{"compound": "Cr₂W₅", "space_group": "C2/m", "system": "(010) plane strained biaxially by -2.4%", "method": "DFT-r2SCAN", "calculated E_gap [eV]": 0.00}